r2SCAN+rVV10 predicts that Ba2SrBi2 (Ibam) has an elastic constant (C44) of 10.9 GPa, an elastic constant (C55) of 12.9 GPa and an elastic constant (C66) of 7.8 GPa. r2SCAN+rVV10 predicts that CsY10C4I18 (P-1) has a mean Bader basin volume (Cs) of 42.3 Å³, a mean Bader basin volume (Y) of 15.9 Å³, a mean Bader basin volume (C) of 16.3 Å³ and a mean Bader basin volume (I) of 47.0 Å³. r2SCAN+rVV10 gives tetragonal BaMoO4 (001) grown on cubic SrMnO3 (100) a work of separation of 1.41 J/m², a shortest distance across of 2.01 Å and an interface dipole of -1.07 eV. DFT (r2SCAN) gives PdTeSe2 (P2/c) a colour CIELAB (L*) of 84, a colour CIELAB (a*) of -2, a colour CIELAB (b*) of 4 and a colour CIELAB (C*) of 4. r2SCAN + spin-orbit coupling gives NaBaCrF6 (P312) a spin magnetisation of 0.24 T. DFT (r2SCAN) predicts that Ba5Ag6 (Cmmm) has a resistivity times mean free path along worst axis of 46.6 ×10⁻¹⁶ Ω m². r2SCAN+U gives SrMn(AsO4)2 (C2/m) an electrons per atom (filled shells, O 2p) of 5.0 and a band centre from the valence band top (filled shells, O 2p) of -2.51 eV. r2SCAN+rVV10 gives Ba7Bi2AsO2 (I4/mmm) a bulk modulus of 39 GPa.